Compound  Method  Remark  Clamped-ion inverse interface capacitance [m²/F]  Added EOT (electronic response only) [Å]
epitaxial SrZrₓTi₁₋ₓO₃ (x = 0.75) grown on germanium(100), with 4 added O atoms  r2SCAN+rVV10  an idealized interface; not checked against measurements  7.5  2.6
tetragonal lanthanum oxybromide (001) grown on tetragonal tungsten disilicide (101)  r2SCAN+rVV10  an idealized interface; this method failed its lab check  6.9  2.4
rhombohedral alumina(0001) grown on tetragonal titanium aluminide (101)  r2SCAN+rVV10  an idealized interface; this method failed its lab check  -0.1  0.0